At the r2SCAN level, Y<sub>4</sub>ZnSe<sub>3</sub> (Pm-3m) shows a N(E<sub>F</sub>) of 0.44 per eV per atom.

According to r2SCAN, La<sub>5</sub>Zn<sub>4</sub>Ge (P4/mmm) has a N(E<sub>F</sub>) of 0.93 per eV per atom.

At the r2SCAN level, TaAlB (Cmcm) shows a N(E<sub>F</sub>) of 0.32 per eV per atom.

At the r2SCAN level, Cu<sub>5</sub>Au<sub>4</sub>Al (P-1) shows a N(E<sub>F</sub>) of 0.29 per eV per atom.

At the r2SCAN level, Ca2Pd3AuAs4 (P-4m2) shows a N(E<sub>F</sub>) of 0.27 per eV per atom.

At the r2SCAN level, ScTi2Ni4Ge4 (Immm) shows a N(E<sub>F</sub>) of 0.65 per eV per atom.

At the r2SCAN level, Sc<sub>3</sub>Se (Pnma) shows a N(E<sub>F</sub>) of 0.27 per eV per atom.

At the r2SCAN level, Ba<sub>2</sub>Pd<sub>6</sub>InSb (R-3m) shows a N(E<sub>F</sub>) of 0.22 per eV per atom.

At the r2SCAN level, CeScSi (I4/mmm) shows a N(E<sub>F</sub>) of 1.01 per eV per atom.

According to r²SCAN+rVV10, Cs<sub>2</sub>Yb<sub>2</sub>SbP (P4mm) has a N(E<sub>F</sub>) of 0.17 per eV per atom.

According to r2SCAN, Sc4NiPd2Zn (R-3m) has a N(E<sub>F</sub>) of 0.73 per eV per atom.

According to r2SCAN, LaZn2InAl (I-4m2) has a N(E<sub>F</sub>) of 0.29 per eV per atom.

According to r2SCAN, Ca2Pt4AlSn3 (P-4m2) has a N(E<sub>F</sub>) of 0.47 per eV per atom.

At the r²SCAN+rVV10 level, Cs<sub>3</sub>Ag<sub>2</sub>CaCl<sub>9</sub> (P-3m1) shows a N(E<sub>F</sub>) of 0.31 per eV per atom.

At the r2SCAN level, La<sub>2</sub>Fe<sub>3</sub>CoSi<sub>4</sub> (P-4m2) shows a N(E<sub>F</sub>) of 0.50 per eV per atom.

At the r2SCAN level, Hf<sub>2</sub>Ga (P6<sub>3</sub>/mmc) shows a N(E<sub>F</sub>) of 0.88 per eV per atom.

At the r2SCAN level, Ca<sub>8</sub>Pt<sub>2</sub>Au<sub>3</sub> (Cmmm) shows a N(E<sub>F</sub>) of 0.54 per eV per atom.

According to r2SCAN, ZrPt<sub>12</sub>In<sub>3</sub> (P4/mmm) has a N(E<sub>F</sub>) of 0.64 per eV per atom.

At the r2SCAN level, CaIrGa<sub>5</sub> (P4/mmm) shows a N(E<sub>F</sub>) of 0.28 per eV per atom.

At the r2SCAN level, Sc<sub>6</sub>Rh<sub>7</sub>Al<sub>16</sub> (Fm-3m) shows a N(E<sub>F</sub>) of 0.47 per eV per atom.

At the r²SCAN+rVV10 level, Ba<sub>5</sub>Bi<sub>5</sub>Sb<sub>2</sub> (C2/m) shows a N(E<sub>F</sub>) of 0.28 per eV per atom.

At the r2SCAN level, ScVP (P4/nmm) shows a N(E<sub>F</sub>) of 0.50 per eV per atom.

According to r2SCAN, Ba<sub>2</sub>MgAg<sub>2</sub> (P4/mbm) has a N(E<sub>F</sub>) of 0.71 per eV per atom.

At the r²SCAN+rVV10 level, BaThTe<sub>4</sub> (C2/m) shows a N(E<sub>F</sub>) of 0.086 per eV per atom.